DFT results

TiTa3Fe8 intermetallic (space group R3m, rhombohedral)
functional: r2SCAN meta-GGA
intraband plasma frequency: 3.29 eV
RMS Fermi velocity: 2.55 ×10⁵ m/s
ρ·λ: 12.8 ×10⁻¹⁶ Ω m²
ħω_p,min: 2.92 eV
maximum plasma energy ħω_p: 3.46 eV
electrical resistivity times electron mean free path (ρ·λ) for transport along the best axis: 11.3 ×10⁻¹⁶ Ω m²

Li5Pd6Ge (lithium palladium germanide) (space group Cmmm, orthorhombic)
functional: r2SCAN meta-GGA
intraband plasma frequency: 4.96 eV
RMS Fermi velocity: 7.73 ×10⁵ m/s
ρ·λ: 16.5 ×10⁻¹⁶ Ω m²
ħω_p,min: 4.64 eV
maximum plasma energy ħω_p: 5.33 eV
electrical resistivity times electron mean free path (ρ·λ) for transport along the best axis: 14.9 ×10⁻¹⁶ Ω m²

Zr2FeIr9 intermetallic (space group P4/mmm, tetragonal)
functional: r2SCAN meta-GGA
intraband plasma frequency: 4.86 eV
RMS Fermi velocity: 4.47 ×10⁵ m/s
ρ·λ: 10.4 ×10⁻¹⁶ Ω m²
ħω_p,min: 4.22 eV
maximum plasma energy ħω_p: 5.15 eV
electrical resistivity times electron mean free path (ρ·λ) for transport along the best axis: 9.30 ×10⁻¹⁶ Ω m²

Mn3Zr3S8 (manganese zirconium sulfide) (space group R-3m, rhombohedral)
functional: r2SCAN meta-GGA
intraband plasma frequency: 2.28 eV
RMS Fermi velocity: 3.78 ×10⁵ m/s
ρ·λ: 36.7 ×10⁻¹⁶ Ω m²
ħω_p,min: 1.45 eV
maximum plasma energy ħω_p: 2.59 eV
electrical resistivity times electron mean free path (ρ·λ) for transport along the best axis: 28.7 ×10⁻¹⁶ Ω m²

MgPd2Au (space group Fm-3m)
functional: r2SCAN meta-GGA
intraband plasma frequency: 5.39 eV
RMS Fermi velocity: 9.54 ×10⁵ m/s
ρ·λ: 16.9 ×10⁻¹⁶ Ω m²

Sc2PdZn3 intermetallic (space group Fmmm, orthorhombic)
functional: r2SCAN meta-GGA
intraband plasma frequency: 4.19 eV
RMS Fermi velocity: 4.80 ×10⁵ m/s
ρ·λ: 14.5 ×10⁻¹⁶ Ω m²
ħω_p,min: 3.37 eV
maximum plasma energy ħω_p: 5.17 eV
electrical resistivity times electron mean free path (ρ·λ) for transport along the best axis: 9.76 ×10⁻¹⁶ Ω m²

WPdPt4 intermetallic (space group Pmmm, orthorhombic)
functional: r2SCAN meta-GGA
intraband plasma frequency: 5.35 eV
RMS Fermi velocity: 4.94 ×10⁵ m/s
ρ·λ: 9.25 ×10⁻¹⁶ Ω m²
ħω_p,min: 3.25 eV
maximum plasma energy ħω_p: 7.40 eV
electrical resistivity times electron mean free path (ρ·λ) for transport along the best axis: 5.09 ×10⁻¹⁶ Ω m²

ScMnB4 (scandium manganese boride) (space group P6/mmm, hexagonal)
functional: r2SCAN meta-GGA
intraband plasma frequency: 4.88 eV
RMS Fermi velocity: 5.46 ×10⁵ m/s
ρ·λ: 11.8 ×10⁻¹⁶ Ω m²
ħω_p,min: 4.44 eV
maximum plasma energy ħω_p: 5.08 eV
electrical resistivity times electron mean free path (ρ·λ) for transport along the best axis: 11.2 ×10⁻¹⁶ Ω m²

Ti2Ir3Ga2 intermetallic (space group R-3m, rhombohedral)
functional: r2SCAN meta-GGA
intraband plasma frequency: 3.57 eV
RMS Fermi velocity: 5.46 ×10⁵ m/s
ρ·λ: 22.0 ×10⁻¹⁶ Ω m²
ħω_p,min: 3.26 eV
maximum plasma energy ħω_p: 4.10 eV
electrical resistivity times electron mean free path (ρ·λ) for transport along the best axis: 17.2 ×10⁻¹⁶ Ω m²

HfTiFeCo intermetallic (space group F-43m, cubic)
functional: r2SCAN meta-GGA
intraband plasma frequency: 4.42 eV
RMS Fermi velocity: 5.37 ×10⁵ m/s
ρ·λ: 13.8 ×10⁻¹⁶ Ω m²
current spin polarization: 78 %

Ca5Ag4Au intermetallic (space group P4/mmm, tetragonal)
functional: r2SCAN meta-GGA
intraband plasma frequency: 6.05 eV
RMS Fermi velocity: 6.74 ×10⁵ m/s
ρ·λ: 10.3 ×10⁻¹⁶ Ω m²
ħω_p,min: 5.98 eV
maximum plasma energy ħω_p: 6.19 eV
electrical resistivity times electron mean free path (ρ·λ) for transport along the best axis: 10.3 ×10⁻¹⁶ Ω m²

Sr3In9Al2 intermetallic (space group Immm, orthorhombic)
functional: r2SCAN meta-GGA
intraband plasma frequency: 4.66 eV
RMS Fermi velocity: 7.67 ×10⁵ m/s
ρ·λ: 18.8 ×10⁻¹⁶ Ω m²
ħω_p,min: 4.41 eV
maximum plasma energy ħω_p: 4.95 eV
electrical resistivity times electron mean free path (ρ·λ) for transport along the best axis: 16.0 ×10⁻¹⁶ Ω m²

ScPd4Ag3 intermetallic (space group I4/mmm, tetragonal)
functional: r2SCAN meta-GGA
intraband plasma frequency: 3.87 eV
RMS Fermi velocity: 5.03 ×10⁵ m/s
ρ·λ: 19.7 ×10⁻¹⁶ Ω m²
ħω_p,min: 3.75 eV
maximum plasma energy ħω_p: 4.11 eV
electrical resistivity times electron mean free path (ρ·λ) for transport along the best axis: 17.9 ×10⁻¹⁶ Ω m²

Sr2Rh3PtBi4 (space group P-4m2)
functional: r2SCAN+rVV10
intraband plasma frequency: 4.02 eV
RMS Fermi velocity: 5.07 ×10⁵ m/s
ρ·λ: 16.2 ×10⁻¹⁶ Ω m²
ħω_p,min: 2.35 eV
maximum plasma energy ħω_p: 4.64 eV
electrical resistivity times electron mean free path (ρ·λ) for transport along the best axis: 12.3 ×10⁻¹⁶ Ω m²

NdRuSi (neodymium ruthenium silicide) (space group P4/nmm, tetragonal)
functional: r2SCAN meta-GGA
intraband plasma frequency: 3.50 eV
RMS Fermi velocity: 3.74 ×10⁵ m/s
ρ·λ: 16.0 ×10⁻¹⁶ Ω m²
ħω_p,min: 3.28 eV
maximum plasma energy ħω_p: 3.90 eV
electrical resistivity times electron mean free path (ρ·λ) for transport along the best axis: 13.2 ×10⁻¹⁶ Ω m²

Sr3As (strontium arsenide) (space group R-3m, rhombohedral)
functional: r2SCAN+rVV10
intraband plasma frequency: 1.89 eV
RMS Fermi velocity: 3.69 ×10⁵ m/s
ρ·λ: 53.1 ×10⁻¹⁶ Ω m²
ħω_p,min: 1.20 eV
maximum plasma energy ħω_p: 2.15 eV
electrical resistivity times electron mean free path (ρ·λ) for transport along the best axis: 40.9 ×10⁻¹⁶ Ω m²

Y8RhPt5 intermetallic (space group I-4, tetragonal)
functional: r2SCAN meta-GGA
intraband plasma frequency: 2.78 eV
RMS Fermi velocity: 3.78 ×10⁵ m/s
ρ·λ: 28.2 ×10⁻¹⁶ Ω m²
ħω_p,min: 2.66 eV
maximum plasma energy ħω_p: 2.84 eV
electrical resistivity times electron mean free path (ρ·λ) for transport along the best axis: 27.7 ×10⁻¹⁶ Ω m²

Sc12Co6Ga intermetallic (space group Im-3, cubic)
functional: r2SCAN meta-GGA
intraband plasma frequency: 1.34 eV
RMS Fermi velocity: 1.46 ×10⁵ m/s
ρ·λ: 43.9 ×10⁻¹⁶ Ω m²
current spin polarization: -59 %

YZrTe3 (space group C2/m)
functional: r2SCAN+rVV10
intraband plasma frequency: 2.82 eV
RMS Fermi velocity: 4.36 ×10⁵ m/s
ρ·λ: 27.9 ×10⁻¹⁶ Ω m²
ħω_p,min: 2.11 eV
maximum plasma energy ħω_p: 3.19 eV
electrical resistivity times electron mean free path (ρ·λ) for transport along the best axis: 21.3 ×10⁻¹⁶ Ω m²

Co2FeSe4 (cobalt iron selenide) (space group Cm, monoclinic)
functional: r2SCAN meta-GGA
intraband plasma frequency: 1.23 eV
RMS Fermi velocity: 1.68 ×10⁵ m/s
ρ·λ: 58.2 ×10⁻¹⁶ Ω m²
ħω_p,min: 0.78 eV
maximum plasma energy ħω_p: 1.44 eV
electrical resistivity times electron mean free path (ρ·λ) for transport along the best axis: 44.2 ×10⁻¹⁶ Ω m²

CrV3O10 (chromium vanadium oxide) (space group P-4m2, tetragonal)
functional: r2SCAN+U+rVV10
intraband plasma frequency: 1.72 eV
RMS Fermi velocity: 2.53 ×10⁵ m/s
ρ·λ: 43.2 ×10⁻¹⁶ Ω m²
ħω_p,min: 0.60 eV
maximum plasma energy ħω_p: 2.07 eV
electrical resistivity times electron mean free path (ρ·λ) for transport along the best axis: 30.4 ×10⁻¹⁶ Ω m²

LaYAu2Ga2 intermetallic (space group P-3m1, trigonal)
functional: r2SCAN meta-GGA
intraband plasma frequency: 3.72 eV
RMS Fermi velocity: 5.19 ×10⁵ m/s
ρ·λ: 20.5 ×10⁻¹⁶ Ω m²
ħω_p,min: 3.51 eV
maximum plasma energy ħω_p: 3.82 eV
electrical resistivity times electron mean free path (ρ·λ) for transport along the best axis: 19.2 ×10⁻¹⁶ Ω m²

Pd3SbTe (space group Pmc21, orthorhombic)
functional: r2SCAN meta-GGA
intraband plasma frequency: 3.49 eV
RMS Fermi velocity: 4.13 ×10⁵ m/s
ρ·λ: 18.8 ×10⁻¹⁶ Ω m²
ħω_p,min: 2.37 eV
maximum plasma energy ħω_p: 4.61 eV
electrical resistivity times electron mean free path (ρ·λ) for transport along the best axis: 11.9 ×10⁻¹⁶ Ω m²

Sc4Se2S (space group Cmmm, orthorhombic)
functional: r2SCAN meta-GGA
intraband plasma frequency: 2.61 eV
RMS Fermi velocity: 3.39 ×10⁵ m/s
ρ·λ: 26.5 ×10⁻¹⁶ Ω m²
ħω_p,min: 2.09 eV
maximum plasma energy ħω_p: 3.11 eV
electrical resistivity times electron mean free path (ρ·λ) for transport along the best axis: 20.3 ×10⁻¹⁶ Ω m²